First-principles data

With PET-MAD-S 1.6 (machine-learned potential), we obtain for WNb2Ge2Si4 [C2/m, #12] a cell volume (Z = 2) of 264.2 Å³. With LAK, we obtain for cubic perovskite SRO (remark: doubtful) a volume of the conventional unit cell of 63.66 Å³ and a number of atoms in the cell of 5.